First-principles data

We ran DFT-PBEsol on KAg2PS4 (space group I-42m) and found that its cell volume V is 350.0 Å³ and its number of atoms in the cell is 16.
When C4Cl3CoO4Si (space group R3) is calculated with DFT (LDA), the cell volume V (hexagonal axes) is 668.0 Å³, the number of formula units Z is 3 and the volume per atom is 17.13 Å³.
When SbGaAs$_2$ (space group No. 115) is calculated with PET-OMat-S (machine-learned potential), the cell volume V (Z = 1) is 116.1 Å³ and the volume per atom is 29.04 Å³.
When PtPdSi2 (space group Pmn21) is calculated with DFT-r2SCAN, the cell volume V is 119.6 Å³ and the number of atoms in the cell is 8.
We ran SevenNet-0 (machine-learned potential) on In$_2$Sc$_2$YN$_5$ (space group No. 160) and found that its cell volume V (hexagonal axes) is 382.1 Å³, its number of atoms in the cell is 30 and its volume per atom is 12.74 Å³.
When TcBa$_2$LiO$_6$ (space group No. 225) is calculated with DFT-r2SCAN, the cell volume V is 529.6 Å³ and the number of atoms in the cell is 40.
We ran DFT-r2SCAN on PrGaO3 (space group Pnma) and found that its cell volume V (20 atoms) is 234.0 Å³.
We ran r2SCAN+rVV10 on NiBaN (space group No. 131) and found that its cell volume V (6 atoms) is 109.9 Å³.
We ran DFT-r2SCAN on monoclinic HfO$_2$ and found that its cell volume V (Z = 4) is 138.4 Å³ and its volume per atom is 11.53 Å³.
When SnCu$_4$Pd (space group No. 216) is calculated with WC, the cell volume V (24 atoms) is 326.1 Å³ and the volume per atom is 13.59 Å³.
We ran DFT-PBEsol on Si$_2$GeN$_4$ (space group No. 11) and found that its cell volume V (Z = 2) is 155.2 Å³ and its volume per atom is 11.09 Å³.
We ran r2SCAN+U on Na2FeMoO4 (space group P2/m) and found that its cell volume V (Z = 1) is 89.28 Å³.
When MgSc2Pd3 (space group P4/mmm) is calculated with DFT (LDA), the cell volume V (Z = 1) is 98.08 Å³.
We ran MACE-MPA-0 (machine-learned potential) on SnTiSr$_2$O$_6$ (space group No. 123) and found that its cell volume V (10 atoms) is 130.1 Å³.
When Ti$_4$ScHf$_3$P$_4$ (space group No. 107) is calculated with DFT-PBEsol, the cell volume V is 376.5 Å³ and the number of formula units Z is 2.
When CaHfCd4Sb4 (space group P2/m) is calculated with RPBE, the cell volume V is 288.7 Å³, the number of formula units Z is 1 and the volume per atom is 28.87 Å³.
When VBeLiO$_4$ (space group No. 82) is calculated with PBE0, the cell volume V (Z = 2) is 155.0 Å³.
When cubic perovskite PbMoO3 (space group Pm-3m) is calculated with DFT-PBEsol, the cell volume V is 62.79 Å³, the number of formula units Z is 1 and the volume per atom is 12.56 Å³.
When C15 ZrFe2 (space group Fd-3m) is calculated with revPBE, the cell volume V is 355.0 Å³ and the number of atoms in the cell is 24.
We ran DFT-r2SCAN on L12 Cu$_3$Pd (space group No. 221) and found that its cell volume V (Z = 1) is 49.76 Å³.
We ran DFT-PBE on Ca5As3 (space group I4/mcm) and found that its cell volume V is 862.4 Å³, its number of atoms in the cell is 32 and its volume per atom is 26.95 Å³.
We ran DFT-r2SCAN on W$_2$BaTe$_5$ (space group No. 2) and found that its cell volume V (Z = 2) is 505.0 Å³.
We ran DFT-HSE06 on BrO4Sb2Sm (space group P4/mmm, #123) and found that its cell volume V is 132.6 Å³ and its number of atoms in the cell is 8.
When Y2Al4InGaN8 (space group C2/m) is calculated with DFT-PBEsol, the cell volume V is 335.9 Å³ and the number of formula units Z is 2.